Simulation summary

When tetragonal silver gallium disulfide is calculated with DFT-r2SCAN, the phonon-induced slope of Eg(T) at 300 K without thermal expansion is -0.17 meV/K, the explicit (electron-phonon) part of the zero-point shift of Eg is -81 meV and the electron-phonon renormalization of the band gap at 300 K (fixed lattice) is -98 meV.

When half-Heusler ScNiSb (space group F-43m) is calculated with DFT-r2SCAN, the thermal-expansion term (dE_g/dT)_TE at 300 K is -0.01 meV/K, the lattice expansion contribution to the zero-point renormalization of the band gap is -2 meV and the thermal expansion contribution to the band gap renormalization at 300 K (including zero-point expansion) is -5 meV.